compound & space group & case & method & result \\
\hline
rhombohedral Hf$_2$ZrN$_2$ (hafnium zirconium nitride) & No. 160 & at 5 gigapascals & HSE06 & calculated band gap 0.0 eV \\
triclinic RuNbInS₅ & #1 & - & r²SCAN+rVV10 & formation energy -0.8 eV per atom \\